DFT results

CsInF3 [Fm-3m] by r2SCAN, on the structure from r2SCAN, of the electrons alone -> n_r2SCAN 1.663, r2SCAN birefringence 0.000
T2-MgAl2C2 by r2SCAN, on the structure from r2SCANh, of the electrons alone, at long wavelengths -> n_r2SCAN 2.692, r2SCAN birefringence 0.189
GeOs2AsS2 [Cm] by r2SCAN, on the structure from r2SCAN, of the electrons alone -> n_r2SCAN 4.203, r2SCAN birefringence 0.463
Li3BN2 [C2/m] by r2SCAN, on the structure from r2SCAN+rVV10, of the electrons alone -> n_r2SCAN 1.906, r2SCAN birefringence 0.304